Calculated properties

Q: What does r²SCAN+U give for MnLa₃O₆ (space group Cmc2₁, no. 36)?
A: The cell volume V is 637.6 Å³, the number of formula units Z is 4 and the volume per atom is 15.94 Å³.

Q: What does r2SCAN meta-GGA give for ZrO₂ (zirconium oxide) (space group P4₂/nmc, no. 137)?
A: The volume of the conventional unit cell is 67.78 Å³ and the number of atoms in the cell is 6.

Task: estimate the MS-B86bl result for Ir2Zn3 (space group R-3m).
Answer: cell volume (hexagonal axes) 205.5 Å³ and number of formula units Z 3

Task: estimate the r²SCAN+rVV10 result for RuRh₂Te₆ (space group C2/m, no. 12).
Answer: cell volume V (126 atoms) 2955 Å³

Task: estimate the r2SCAN meta-GGA result for IrCuSr₂O₆ (space group I4/m, no. 87).
Answer: cell volume (20 atoms) 244.6 Å³ and volume per atom 12.23 Å³

Task: estimate the r2SCAN meta-GGA result for ScHf3N5 (space group Cm).
Answer: volume of the conventional unit cell 230.0 Å³ and number of atoms in the cell 18

Task: estimate the r²SCAN+U result for FeNiFr₂O₄ (space group P2₁/m, no. 11).
Answer: conventional cell volume 609.0 Å³ and number of atoms in the cell 32

Q: What does CHGNet 0.3.0 (machine-learned potential) give for rock-salt titanium(III) nitride?
A: The volume of the conventional unit cell is 76.64 Å³ and the number of atoms in the cell is 8.

Q: What does r2SCAN meta-GGA give for W₂Gd₃P₃N₁₂ (space group Ia-3d, no. 230)?
A: The conventional cell volume (Z = 8) is 1797 Å³.

Q: What does r2SCAN meta-GGA give for Ta₄Sn₃O₁₃ (space group R3, no. 146)?
A: The conventional cell volume (hexagonal axes) is 894.0 Å³ and the number of formula units Z is 3.

Task: estimate the r2SCAN meta-GGA result for GaIn₂N₃ (space group Imm2, no. 44).
Answer: cell volume 169.5 Å³, number of atoms in the cell 12 and volume per atom 14.13 Å³

Task: estimate the DFT (PBEsol) result for Pt₃KP (space group P4mm, no. 99).
Answer: unit-cell volume (5 atoms) 88.40 Å³

Q: What does DFT (PBE) give for Ni₄Ti₄Si₃Ge (space group Pm, no. 6)?
A: The cell volume is 161.2 Å³ and the number of formula units Z is 1.

Task: estimate the r2SCAN meta-GGA result for TaS (tantalum monosulfide) (space group P6₃/mmc, no. 194).
Answer: volume of the conventional unit cell (Z = 2) 61.16 Å³

Q: What does r2SCAN meta-GGA give for ScCo₃O₆ (space group C2/m, no. 12)?
A: The cell volume V (Z = 2) is 198.0 Å³ and the volume per atom is 9.900 Å³.

Task: estimate the DFT (PBEsol) result for In₄PdCe (space group Cmcm, no. 63).
Answer: unit cell volume (24 atoms) 544.3 Å³

Q: What does DFT (PBEsol) give for hexagonal palladium monotelluride?
A: The unit cell volume (4 atoms) is 84.07 Å³ and the volume per atom is 21.02 Å³.

Task: estimate the DFT-LDA result for Al₅InAs₆ (space group Pm, no. 6).
Answer: unit-cell volume (12 atoms) 277.3 Å³

Q: What does r2SCAN meta-GGA give for Zn₂Cu₆N (space group P4/mmm, no. 123)?
A: The unit-cell volume (9 atoms) is 106.9 Å³.

Q: What does DFT (PBEsol) give for CuCo₂Mo (space group I4/mmm, no. 139)?
A: The volume of the unit cell is 91.95 Å³ and the number of atoms in the cell is 8.

Task: estimate the HSE06 hybrid DFT result for CaV₂O₆ (calcium metavanadate) (space group C2/c, no. 15).
Answer: unit-cell volume 582.9 Å³, number of formula units Z 4 and volume per atom 16.19 Å³

Task: estimate the r2SCAN meta-GGA result for Pb₄GeTe₅ (space group Immm, no. 71).
Answer: volume of the unit cell (20 atoms) 665.5 Å³ and volume per atom 33.27 Å³

Q: What does DFT (PBE) give for La6Ni6As17 (space group I-43m)?
A: The volume of the conventional unit cell is 1210 Å³ and the number of formula units Z is 2.

Task: estimate the PBEsol+D3(BJ) result for α-anhydrous magnesium chloride (space group R-3m, no. 166).
Answer: unit cell volume (hexagonal axes, Z = 3) 187.8 Å³ and volume per atom 20.87 Å³

Q: What does optB88-vdW give for TaZrSi (space group I4/mmm, no. 139)?
A: The conventional cell volume is 219.1 Å³ and the number of atoms in the cell is 12.

Q: What does DFT (PBE) give for Au₄Cu₄Cs (space group P4/mmm, no. 123)?
A: The unit cell volume (Z = 1) is 189.0 Å³.

Q: What does r2SCAN meta-GGA give for BaSiO3 (space group P21/c)?
A: The volume of the unit cell (40 atoms) is 617.6 Å³.

Task: estimate the HSE06 hybrid DFT result for Pb₄P₂IBr (space group P2/m, no. 10).
Answer: unit cell volume 246.1 Å³ and number of formula units Z 1

Task: estimate the BLYP result for AlAg₂ (space group Fm-3m, no. 225).
Answer: cell volume V 254.8 Å³ and number of formula units Z 4

Q: What does DFT (PBE) give for hexagonal lanthanum trichloride?
A: The unit-cell volume (Z = 2) is 218.8 Å³.

Task: estimate the DFT-LDA result for K₂RbCsI₄ (space group P2/m, no. 10).
Answer: unit cell volume 350.9 Å³, number of formula units Z 1 and volume per atom 43.87 Å³

Task: estimate the MACE-MPA-0 (machine-learned potential) result for LN-type zinc metatitanate.
Answer: unit cell volume (hexagonal axes, 30 atoms) 319.9 Å³